DFT results

[DFT-r2SCAN] NbCuZn11 (C2/m): absorption cross section per particle volume (C_abs/V) for a small sphere immersed in water, 400 to 700 nm = 8.8 μm²/μm³, absorption cross section per particle volume (C_abs/V) for a small sphere immersed in water, 700 to 1350 nm = 4.8 μm²/μm³
[DFT-r2SCAN] MgIrP (P21/c): absorption cross section per particle volume (C_abs/V) for a small sphere immersed in water, 400 to 700 nm = 12 μm²/μm³, absorption cross section per particle volume (C_abs/V) for a small sphere immersed in water, 700 to 1350 nm = 5.3 μm²/μm³
[DFT-r2SCAN] Y4CoB14 (P4/mnc): absorption cross section per particle volume (C_abs/V) for a small sphere immersed in water, 400 to 700 nm = 18 μm²/μm³, absorption cross section per particle volume (C_abs/V) for a small sphere immersed in water, 700 to 1350 nm = 7.0 μm²/μm³
[DFT-r2SCAN] TmAl3 (Pm-3m): absorption cross section per particle volume (C_abs/V) for a small sphere immersed in water, 400 to 700 nm = 8.8 μm²/μm³, absorption cross section per particle volume (C_abs/V) for a small sphere immersed in water, 700 to 1350 nm = 5.4 μm²/μm³
[r2SCAN+U] Ba4CrNb3O12 (Im-3m): absorption cross section per particle volume (C_abs/V) for a small sphere immersed in water, 400 to 700 nm = 1.1 μm²/μm³, absorption cross section per particle volume (C_abs/V) for a small sphere immersed in water, 700 to 1350 nm = 18 μm²/μm³
[DFT-r2SCAN] MgAg8Al2 (C2/m): absorption cross section per particle volume (C_abs/V) for a small sphere immersed in water, 400 to 700 nm = 21 μm²/μm³, absorption cross section per particle volume (C_abs/V) for a small sphere immersed in water, 700 to 1350 nm = 2.0 μm²/μm³
[DFT-r2SCAN] Mn2CoSi (Pmmm): absorption cross section per particle volume (C_abs/V) for a small sphere immersed in water, 400 to 700 nm = 10 μm²/μm³, absorption cross section per particle volume (C_abs/V) for a small sphere immersed in water, 700 to 1350 nm = 4.7 μm²/μm³
[DFT-r2SCAN] Cu7Ag (Fmmm): absorption cross section per particle volume (C_abs/V) for a small sphere immersed in water, 400 to 700 nm = 29 μm²/μm³, absorption cross section per particle volume (C_abs/V) for a small sphere immersed in water, 700 to 1350 nm = 1.0 μm²/μm³
[DFT-r2SCAN] Y5PtIn2 (Pbam): absorption cross section per particle volume (C_abs/V) for a small sphere immersed in water, 400 to 700 nm = 23 μm²/μm³, absorption cross section per particle volume (C_abs/V) for a small sphere immersed in water, 700 to 1350 nm = 6.1 μm²/μm³
[DFT-r2SCAN] SrMg5Ga2 (Immm): absorption cross section per particle volume (C_abs/V) for a small sphere immersed in water, 400 to 700 nm = 12 μm²/μm³, absorption cross section per particle volume (C_abs/V) for a small sphere immersed in water, 700 to 1350 nm = 4.6 μm²/μm³
[DFT-r2SCAN] Zr2Cu2Zn (P4/mbm): absorption cross section per particle volume (C_abs/V) for a small sphere immersed in water, 400 to 700 nm = 15 μm²/μm³, absorption cross section per particle volume (C_abs/V) for a small sphere immersed in water, 700 to 1350 nm = 5.0 μm²/μm³
[DFT-r2SCAN] Sr2NiZn7 (P-4m2): absorption cross section per particle volume (C_abs/V) for a small sphere immersed in water, 400 to 700 nm = 20 μm²/μm³, absorption cross section per particle volume (C_abs/V) for a small sphere immersed in water, 700 to 1350 nm = 4.1 μm²/μm³
[DFT-r2SCAN] CoNi2AuN (P4/mmm): absorption cross section per particle volume (C_abs/V) for a small sphere immersed in water, 400 to 700 nm = 16 μm²/μm³, absorption cross section per particle volume (C_abs/V) for a small sphere immersed in water, 700 to 1350 nm = 6.5 μm²/μm³
[r2SCAN+rVV10] PtTe (P42/mmc): absorption cross section per particle volume (C_abs/V) for a small sphere immersed in water, 400 to 700 nm = 10 μm²/μm³, absorption cross section per particle volume (C_abs/V) for a small sphere immersed in water, 700 to 1350 nm = 1.2 μm²/μm³
[DFT-r2SCAN] Ni3Pt2Au (P4/mmm): absorption cross section per particle volume (C_abs/V) for a small sphere immersed in water, 400 to 700 nm = 16 μm²/μm³, absorption cross section per particle volume (C_abs/V) for a small sphere immersed in water, 700 to 1350 nm = 3.1 μm²/μm³
[r2SCAN+rVV10] LaAuBi (C2/m): absorption cross section per particle volume (C_abs/V) for a small sphere immersed in water, 400 to 700 nm = 12 μm²/μm³, absorption cross section per particle volume (C_abs/V) for a small sphere immersed in water, 700 to 1350 nm = 3.7 μm²/μm³